crystal & symmetry & case & functional & result \\
\hline
Na₃V(CO₃)(PO₄) & P2₁/m & - & r2SCAN+U & mean atoms-in-molecules (AIM) basin volume for Na 8.5 Å3; mean atoms-in-molecules (AIM) basin volume for V 10.7 Å3; mean atoms-in-molecules (AIM) basin volume for C 3.6 Å3; mean atoms-in-molecules (AIM) basin volume for P 2.8 Å3; mean atoms-in-molecules (AIM) basin volume for O 15.8 Å3 \\
GaAlS2Se & Cm & - & hybrid DFT (HSE06) & min. optical phonon freq. at Γ (imag. as negative) 89.26 cm^-1 \\
Cu₃Ni₃Se₈ & R3̄m & - & DFT (r2SCAN) & zz component of the Ni electric-field-gradient tensor in its principal axis system -1.89 ×10²¹ V/m²; Ni-site field-gradient asymmetry parameter 0.33; size of the Ni NMR quadrupolar coupling CQ 7.40 MHz; highest ν_NQR(Ni) 3.76 MHz \\
Cd₇HgS₇Se & R3m & neutral sulfur vacancy (site 1 of 7), simulation box of 48 atoms & LC-ωPBE & theoretical widest band gap in the vicinity of the Fermi level 5.691 eV; theoretical energy of the lowest unoccupied state relative to the highest occupied state 5.691 eV \\